Within r²SCAN, Hf₃IrAl₃Ge₂ [P6̄2m, #189] is found to have a unit-cell volume (Z = 1) of 153.2 Å³.
Within PBEsol, Ba2ZrTiO6 [Amm2] is found to have a unit-cell volume of 276.6 Å³, a number of formula units Z of 2 and a volume per atom of 13.83 Å³.
Within PET-OMat-S (machine-learned potential), Sb₂InGaS₆ [R3, #146] is found to have a unit-cell volume (hexagonal axes) of 727.5 Å³ and a number of formula units Z of 3.
Within r²SCAN+rVV10, In3AsSe3 [Pm] is found to have a unit-cell volume (Z = 1) of 204.0 Å³.
Zn₂₃Be₂S₂₄ [P1, #1] was studied in r²SCAN, where its unit-cell volume (Z = 1) equals 947.7 Å³ and its volume per atom equals 19.34 Å³.
AuMoS₂ [P6̄m2, #187] was studied in PBE, where its unit-cell volume (4 atoms) equals 70.60 Å³.
Within PET-OMAD-S (machine-learned potential), Sn₅As₃ [R3m, #160] is found to have a unit-cell volume (hexagonal axes) of 584.9 Å³, a number of formula units Z of 3 and a volume per atom of 24.37 Å³.
Ca₃Mg₂Si₂B₁₂ [I4/mmm, #139] was studied in r²SCAN, where its unit-cell volume equals 484.9 Å³ and its number of formula units Z equals 2.
InGaO₃ [Pnma, #62] was studied in PBE, where its unit-cell volume equals 220.5 Å³ and its number of atoms in the cell equals 20.
LaAuZn2Ga [I-4m2] was studied in PBEsol, where its unit-cell volume (10 atoms) equals 195.4 Å³ and its volume per atom equals 19.54 Å³.
Sb2S3 [P-1] was studied in LDA, where its unit-cell volume (20 atoms) equals 510.2 Å³ and its volume per atom equals 25.51 Å³.
Within r²SCAN, Zr₂MnTi₃Nb₃Au₃ [Cmm2, #35] is found to have a unit-cell volume of 430.0 Å³ and a number of atoms in the cell of 24.
Na₂AgTlBr₂Cl₄ [P1, #1] was studied in PBEsol, where its unit-cell volume (10 atoms) equals 260.9 Å³.
TlPO₃ (thallium metaphosphate) [P2₁/c, #14] was studied in HSE06, where its unit-cell volume equals 365.0 Å³ and its number of formula units Z equals 4.
MgMoCu₂ [P4/mmm, #123] was studied in TM, where its unit-cell volume equals 55.61 Å³ and its number of atoms in the cell equals 4.
Within HSE06+D3, Ti₃GeO₈ [P4̄m2, #115] is found to have a unit-cell volume (12 atoms) of 131.0 Å³ and a volume per atom of 10.92 Å³.